First-principles data

When Ru3AlGe2 (P4/mmm) is calculated with r²SCAN, the unit cell volume is 80.64 Å³ and the number of formula units Z is 1.
We ran r2SCAN+rVV10 on CsSn15Te15F (P1) and found that its unit cell volume is 1040 Å³ and its number of atoms in the cell is 32.
We ran RPBE on cooperite (PtS) and found that its unit cell volume (Z = 2) is 77.96 Å³.
When MnSnO4 (P21/c) is calculated with r2SCAN+U, the unit cell volume (12 atoms) is 127.8 Å³.
We ran r²SCAN on As1 Gd1 O1 Zn1 (#129) and found that its unit cell volume (Z = 2) is 140.3 Å³.
When As1 In4 P1 Sb2 (#42) is calculated with r²SCAN, the unit cell volume (32 atoms) is 992.7 Å³.
When Ca2 In2 Ni1 O6 (#139) is calculated with PBE+U, the unit cell volume is 297.2 Å³ and the number of atoms in the cell is 22.
When Co4 Ni7 Pt1 (#2) is calculated with r²SCAN, the unit cell volume (12 atoms) is 132.8 Å³.
We ran r2SCAN+D3(BJ)-ATM on C<sub>18</sub>H<sub>4</sub>Cl<sub>4</sub>As<sub>4</sub>S<sub>4</sub> (#2) and found that its unit cell volume is 548.8 Å³ and its number of atoms in the cell is 34.
When Mn1 Ni2 Ta1 (#123) is calculated with r²SCAN, the unit cell volume (4 atoms) is 49.96 Å³.
When Ag1 Hf2 Sc2 (#139) is calculated with r²SCAN, the unit cell volume is 218.5 Å³ and the number of atoms in the cell is 10.
When Cr1 O6 Zn3 (#146) is calculated with MACE-MPA-0 (machine-learned potential), the unit cell volume (hexagonal axes, Z = 3) is 314.2 Å³ and the volume per atom is 10.47 Å³.